Formula & Space group & System & Theory & Remark & Result \\
\hline
Ga12RuLa2 & P4/nbm & - & r2SCAN & - & V_zz(La) 3.34 ×10²¹ V/m²; quadrupole asymmetry parameter for lanthanum 0.25; magnitude of the La quadrupole coupling constant 16.6 MHz; highest pure quadrupole resonance frequency of lanthanum 3.54 MHz \\
ordered MgIn0.5Ga2.5 & Pbam & - & r2SCAN & - & spectral width of the indefinite-permittivity range 0.00 eV; mean ε2 over 800–2500 nm (interband only, no Drude term) 97 \\
Y5Al3C4 & P4/mbm & - & r2SCAN & - & resistivity temperature coefficient α at 300 K 0.41 % per K; electrical resistivity at 77 K 9.6 μΩ-cm; 8 nm wire resistivity at 300 K along the best of three axes 72 μΩ-cm; current-weighted electron mean free path at 300 K 3.7 nm; Drude momentum relaxation time at 300 K 10 fs; electronic heat conductivity λ_e at 300 K by the Wiedemann–Franz–Lorenz law 7.7 W/m·K \\
ZnMgGeO4 & P4122 & - & r2SCAN & - & root-mean-square displacement of Mg along one axis at 0 K 0.048 Å; root-mean-square displacement of Zn along one axis at 0 K 0.040 Å; root-mean-square displacement of Ge along one axis at 0 K 0.033 Å; root-mean-square displacement of O along one axis at 0 K 0.052 Å \\
TcLi47O24 & Pm & - & r2SCAN & - & theoretical band-gap energy 1.6 eV \\
cadmium tin phosphide chalcopyrite & - & 3d core orbital of tin, reference: white tin, in space group 141 & r2SCAN & - & E_B referred to the valence-band maximum (VBM) 485.55 eV; XPS chemical shift 0.65 eV; initial-state contribution to the binding energy shift -0.02 eV; relaxation contribution to the binding energy shift 0.67 eV \\
R-3c AlF3(01-12) on P41212 SiO2(001) & - & - & r2SCAN+rVV10 & - & shortest nearest-neighbor distance across the interface 1.67 Å; potential step due to the interface dipole 1.02 eV \\
Ca2BiCrO6 & P21/m & - & r2SCAN+U & - & rms vibrational amplitude of Cr in the a direction at 298 K 0.060 Å; b-axis RMS displacement of Cr at 298 K 0.065 Å; Cr c-axis RMS displacement at 298 K 0.059 Å; rms vibrational amplitude of O in the a direction at 298 K 0.083 Å; b-axis RMS displacement of O at 298 K 0.091 Å; O c-axis RMS displacement at 298 K 0.083 Å \\
SrNi2Cu3 & P6/mmm & - & r2SCAN & - & C11 149 GPa; C12 77.5 GPa; C13 82.3 GPa; C33 212 GPa; C44 60.6 GPa \\
ordered CaZnSi0.5Ge0.5 & P-6m2 & - & HSE06 & - & formation energy -0.5 eV atom⁻¹ \\
La2(O2)3 & R-3c & - & r2SCAN & - & formation energy -2.3 eV atom⁻¹ \\
Ga2Pt2Ba & P21/c & - & r2SCAN & - & mass per unit volume 9.67 g/cm3; formation energy ΔE_cp relative to the most competing phases -57 meV per atom; E_coh 4.74 eV atom⁻¹; electronic DOS g(E_F) 0.38 per eV per atom \\
Hf6GeAs3P2 & C2/m & - & r2SCAN & - & N(E_F) with SOC 0.35 per eV per atom \\
Bi2FeZr5 & Pbam & - & r2SCAN & - & local magnetic moment on Fe -0.83 μ_B \\
NbSc5C4 & C2/m & - & r2SCAN & - & PDOS(E_F) of scandium 3d orbitals per eV per atom of Sc 0.40; PDOS(E_F) of niobium 4d orbitals per eV per atom of Nb 0.31; PDOS(E_F) of carbon 2p orbitals per eV per atom of C 0.095 \\
CrSr2O2Cl2 & I4/mmm & at the lattice parameters of Sr2CoO2Cl2 & r2SCAN & - & minimum optical phonon frequency ω_min at the Γ point (imaginary modes negative) 96.97 cm^-1 \\
GaPO3S & P1 & valence-band holes & HSE06 + spin-orbit coupling & - & maximum S²σ/τ at 300 K 9.8 ×10¹⁰ W/(m K² s); maximum S²σ/τ at 600 K 12 ×10¹⁰ W/(m K² s); maximum S²σ/τ at 900 K 11 ×10¹⁰ W/(m K² s) \\
Tl2CaF4 & I4/mmm & - & PBEsol & - & mean atomic volume 19 Å^3/atom \\
scandium tungstate (Sc2W3O12) & Pbcn & zirconium incorporated on the scandium sublattice & HSE06 & further charges may be stable & donor level (1+/0) above E_v 5.12 eV; donor level (1+/0) below E_c 0.63 eV \\
NiMn3Mo2 & P63/mmc & - & r2SCAN & - & free-carrier plasma frequency 1.76 eV; v_F,rms 1.48 ×10⁵ m/s; ρ_0λ product 25.8 ×10⁻¹⁶ Ω m²; minimum unscreened plasma frequency 1.67 eV; largest intraband plasma frequency 1.92 eV; resistivity × MFP along the best axis 22.0 ×10⁻¹⁶ Ω m² \\
Dy3Ga5O12 & Ia-3d & - & r2SCAN shifted to the HSE06 gap & 4f levels left out & refractive index n (λ → ∞) 1.90; ε_inf 3.59; refractive index at 589 nm 1.92; Abbe no. 49; photon energy at which the direct absorption coefficient reaches 1 μm⁻¹ 5.29 eV; theoretical E_onset − E_g 0.00 eV \\
Ca2GeN2 & P42/mbc & - & r2SCAN & - & V_zz(Ge) 18.3 ×10²¹ V/m²; quadrupole asymmetry parameter for germanium 0.31; magnitude of the Ge quadrupole coupling constant 86.8 MHz; highest pure quadrupole resonance frequency of germanium 14.4 MHz \\
Ti4O3N(210) slab & Pm-3m & Ti2O2-terminated, with Ti2ON beneath and, on the other side, Ti2ON-terminated, with Ti2O2 beneath & r2SCAN & - & half the trace of the mean surface stress tensor (tensile positive) 3.1 N/m \\
Ga3Ca2Si & Cm & - & HSE06 & - & mean atomic volume 21 Å^3/atom \\